{"formula": "rhombohedral Ta₃Mo₂", "sg": "No. 166", "xc": "DFT-r2SCAN", "D(E) averaged from about 0.2 eV below to about 0.2 eV above EF [states/eV per atom]": 0.728}
{"formula": "orthorhombic Ti₃Nb₂VGeSi₂", "sg": "No. 38", "xc": "DFT-r2SCAN", "D(E) averaged from about 0.2 eV below to about 0.2 eV above EF [states/eV per atom]": 0.789}
{"formula": "monoclinic Zr₂SnS₄Te₂", "sg": "No. 8", "xc": "rVV10", "D(E) averaged from about 0.2 eV below to about 0.2 eV above EF [states/eV per atom]": 0.257}
{"formula": "L12 Ag₃In", "xc": "DFT-r2SCAN", "D(E) averaged from about 0.2 eV below to about 0.2 eV above EF [states/eV per atom]": 0.290, "average Fermi velocity [10⁵ m/s]": 12.69}
{"formula": "tetragonal TaZnPtNi", "sg": "No. 119", "xc": "DFT-PBEsol", "D(E) averaged from about 0.2 eV below to about 0.2 eV above EF [states/eV per atom]": 0.636, "average Fermi velocity [10⁵ m/s]": 3.045, "GH [GPa]": 45.14, "Young's modulus E in the Hill approximation [GPa]": 126.9, "C11 [GPa]": 248.0, "C12 [GPa]": 224.6}
{"formula": "Hf2Zr3N4", "sg": "P-3m1", "case": "+3% biaxial strain in the (0001) plane", "xc": "rSCAN", "remark": "doubtful: the average over energy may be far from the value at the Fermi level itself, and can even change the other way", "D(E) averaged from about 0.2 eV below to about 0.2 eV above EF [states/eV per atom]": 0.423}
{"formula": "tetragonal LaGaAl₃", "sg": "No. 107", "xc": "DFT-PBEsol", "D(E) averaged from about 0.2 eV below to about 0.2 eV above EF [states/eV per atom]": 0.467, "GH [GPa]": 33.48, "Young's modulus E in the Hill approximation [GPa]": 87.70, "C11 [GPa]": 104.3, "C12 [GPa]": 64.51, "C13 [GPa]": 58.96}
{"formula": "cubic Au₂Sb", "sg": "No. 225", "xc": "DFT (LDA)", "D(E) averaged from about 0.2 eV below to about 0.2 eV above EF [states/eV per atom]": 0.337, "average Fermi velocity [10⁵ m/s]": 8.777}